Computed values

InP (Cmc21) was studied in DFT-r2SCAN, where its volume of the conventional unit cell equals 206.1 Å³ and its number of atoms in the cell equals 8.

La3Pd20Si6 (Fm-3m) was studied in DFT-r2SCAN, where its unit cell volume (116 atoms) equals 1888 Å³.

Within MACE-MPA-0 (machine-learned potential), Sr2FeSnO6 (P4/mmm) is found to have a volume of the unit cell of 129.6 Å³ and a number of atoms in the cell of 10.

InAlAsP (P2221) was studied in DFT-PBEsol, where its unit cell volume equals 191.9 Å³, its number of formula units Z equals 2 and its volume per atom equals 23.98 Å³.